| Crystal | Symmetry | Functional | Formation energy [eV/atom] |
|---|---|---|---|
| Y2O2Te | I4/mmm | r2SCAN meta-GGA | -3.25 |
| K2Sc2PaSe6 | No. 12 | r²SCAN+rVV10 | -1.81 |
| YZn2In | No. 51 | r2SCAN meta-GGA | -0.40 |
| tin ditelluride (SnTe2) | No. 227 | rSCAN | -0.12 |
| Y2ScP3 | No. 139 | r2SCAN meta-GGA | -1.77 |
| half-Heusler TiPtSn | F-43m | r²SCAN+rVV10 | -0.93 |
| K4HfSb2F14 | No. 2 | r2SCAN meta-GGA | -3.16 |
| ZrIrPb | P-62m | r2SCAN meta-GGA | -0.49 |
| MgPd5 | Cmmm | r2SCAN meta-GGA | -0.34 |
| Ti3WN6 | P2/m | r2SCAN meta-GGA | -1.25 |
| CoInTeO5 | P1 | r²SCAN+U+rVV10 | -1.40 |
| Sr2HfTa3O7 | No. 107 | r2SCAN meta-GGA | -2.81 |
| A15 Mo3Sn | Pm-3n | r2SCAN meta-GGA | 0.05 |
| Rb2HgI2Cl2 | No. 11 | r²SCAN+rVV10 | -1.45 |
| Sr2RuAgN | No. 123 | r2SCAN meta-GGA | -0.42 |
| Sr2CuPdO5 | No. 36 | r²SCAN+U | -1.78 |